Calculated properties

As10O12S12 [R-3m, No. 166] by HSE06+D3 => cell volume (hexagonal axes, 102 atoms) 2078 Å³, volume per atom 20.37 Å³
Ba(ClO3)2 [Fdd2] by DFT (r2SCAN) => unit cell volume (Z = 8) 1223 Å³
Pt3S3Se2Te3Ti [Cm, No. 8] by rev-vdW-DF2 => unit cell volume 528.6 Å³, number of atoms in the cell 24
Ag2In2SSe3 [C2, No. 5] by DFT (LDA) => volume of the unit cell 411.9 Å³, number of formula units Z 2
BBaPd4 [Pnma, No. 62] by SevenNet-0 (machine-learned potential) => cell volume V (24 atoms) 436.7 Å³
InNi2Sm2 [Cmmm, No. 65] by DFT (r2SCAN) => conventional cell volume 212.4 Å³, number of atoms in the cell 10
Cu2Pt3W [P4/mmm, No. 123] by EAM (force field) (remark: doubtful: it relaxed to a cell whose proportions differ from the given one's by over 8%) => volume of the conventional unit cell (Z = 1) 84.46 Å³
TaNbAs2 [Imm2] by LAK => unit cell volume 144.5 Å³, number of atoms in the cell 8
CuIn4O7 [C2/m, No. 12] by DFT (r2SCAN) => conventional cell volume 326.4 Å³, number of formula units Z 2
ordered Ga0.5Al0.5As [P2/m, No. 10] by DFT (r2SCAN) => conventional cell volume (8 atoms) 187.5 Å³, volume per atom 23.44 Å³
GeNb2Ti [Cmcm, No. 63] by HSE12s => cell volume (16 atoms) 264.0 Å³
B11 AuTi by DFT (LDA) => cell volume 64.20 Å³, number of formula units Z 2, volume per atom 16.05 Å³
C2VZr [P4/mmm, No. 123] by DFT (LDA) => unit cell volume (4 atoms) 42.50 Å³, volume per atom 10.62 Å³
AlB2LuO6 [R-3, No. 148] by DFT-PBEsol => unit cell volume (hexagonal axes) 284.6 Å³, number of formula units Z 3
tantalum monophosphide [P2_1/m, No. 11] by DFT-PBEsol => volume of the conventional unit cell 59.78 Å³, number of atoms in the cell 4
iridium by DFT (LDA) => unit cell volume 55.39 Å³, number of atoms in the cell 4
InPtTh [P-62m, No. 189] by DFT (r2SCAN) => volume of the unit cell (9 atoms) 209.7 Å³
Dy3NS3 [Pnma, No. 62] by DFT (r2SCAN) => cell volume (Z = 4) 584.9 Å³, volume per atom 20.89 Å³
Ge5Si2Sn [Cm, No. 8] by GFN1-xTB (tight binding) => volume of the unit cell 391.2 Å³, number of formula units Z 2, volume per atom 24.45 Å³
yttrium triamide [R3c, No. 161] by DFT (r2SCAN) => cell volume (hexagonal axes) 618.6 Å³, number of formula units Z 6
GeK2O15Si6 [Cc, No. 9] by DFT (r2SCAN) => cell volume (96 atoms) 1277 Å³
AlVW [Cmcm, No. 63] by optB88-vdW => cell volume V 176.8 Å³, number of atoms in the cell 12
HgBa2CoO4 [P4/mmm] by PET-OMat-S (machine-learned potential) => conventional cell volume 154.3 Å³, number of formula units Z 1
As3Cd2CsMg2 [Pmmm, No. 47] by DFT-PBEsol => volume of the unit cell (Z = 1) 212.9 Å³, volume per atom 26.61 Å³